DFT results

Task: estimate the r²SCAN result for Au4AgSn3 (space group No. 25) (-2% strain applied along the [001] axis).
Answer: longest center-to-vertex distance in the Ag coordination polyhedron 2.833 Å and avg. transverse strain εT 0.859 %

Task: estimate the r²SCAN result for Nb6Cu3Ag (space group No. 38) (-2.25% isotropic strain within the (010) plane).
Answer: longest center-to-vertex distance in the Ag coordination polyhedron 3.312 Å and strain perpendicular to the (010) plane 1.946 %